Within r2SCAN, Sc$_3$Rh$_5$Si$_2$ (P4/mbm, #127) is found to have a shear elastic modulus of 85.3 GPa, a modulus of elasticity in tension of 219 GPa, a Poisson's coefficient ν of 0.28, a mass per unit volume of 7.52 g/cm³, a bulk modulus of 169 GPa and an A^U of 0.06.

Within r²SCAN+SOC, YZnAsO (P4/nmm) is found to have a σ$_{aa}$/τ at zero doping and T = 900 K of 0.0022 ×10¹⁸ per Ω m s and a c-axis electrical conductivity per relaxation time σ/τ of the undoped material at 900 K of 0.00051 ×10¹⁸ per Ω m s.

Cr4AlSiC2 (P-6m2) was studied in r2SCAN, where its PDOS(E$_F$) of chromium 3d orbitals per eV per atom of Cr equals 0.74, its PDOS(E$_F$) of aluminum 3p orbitals per eV per atom of Al equals 0.056, its PDOS(E$_F$) of silicon 3p orbitals per eV per atom of Si equals 0.12 and its PDOS(E$_F$) of carbon 2p orbitals per eV per atom of C equals 0.089.

Within r2SCAN, YZrRh (Pmmn) is found to have a volume-normalized absorption cross section of a small nanosphere in water (400–700 nm) of 16 μm²/μm³ and a volume-normalized absorption cross section of a small nanosphere in water (700–1350 nm) of 5.2 μm²/μm³.

cubic zirconia (Fm$\bar{3}$m, #225) was studied in BEEF-vdW, where its enthalpy of formation equals -3.36 eV atom⁻¹. Experiment gives ZrO2 (monoclinic, P21/c) a formation enthalpy of -258.5 kcal/mol (298 K).

Rh3PdB2 (C2/m) was studied in r2SCAN, where its volume-normalized absorption cross section of a small nanosphere in water (400–700 nm) equals 19 μm²/μm³ and its volume-normalized absorption cross section of a small nanosphere in water (700–1350 nm) equals 4.1 μm²/μm³.

an α-Al(111) contact on trigonal Se(10$\bar{1}$0) was studied in r²SCAN+rVV10 with HSE06 band edges (remark: this method failed a lab check: a barrier's change between two metals on one substrate), where its Schottky barrier Φ$_n$ equals 1.01 eV and its Schottky barrier Φ$_p$ equals 0.568 eV. In experiments on Al on Se (amorphous), the Schottky barrier for electrons is 0.95 eV (internal photoemission) and the Schottky barrier for holes is 1.4 eV (internal photoemission).

Within r2SCAN, La$_2$MgIr$_4$Ge$_3$ (P$\bar{4}$m2, #115) is found to have an elastic stiffness C11 of 190 GPa, an elastic stiffness C12 of 139 GPa, an elastic stiffness C13 of 117 GPa, an elastic stiffness C33 of 198 GPa, an elastic stiffness C44 of 54.3 GPa and an elastic stiffness C66 of 48.1 GPa.